Computed values

With r2SCAN, we obtain for orthorhombic Cu₂SiS₃ (Imm2) a unit-cell volume (Z = 2) of 209.2 Å³. With PET-MAD-S 1.6 (machine-learned potential), we obtain for wurtzite magnesium selenide a volume of the conventional unit cell (4 atoms) of 105.6 Å³. With r2SCAN, we obtain for triclinic Ba₃SrCa₂W₂O₁₂ (P1) a unit cell volume of 292.0 Å³ and a number of atoms in the cell of 20. With PBEsol, we obtain for tetragonal MoCu₂ (I4/mmm) a unit cell volume of 76.00 Å³ and a number of formula units Z of 2.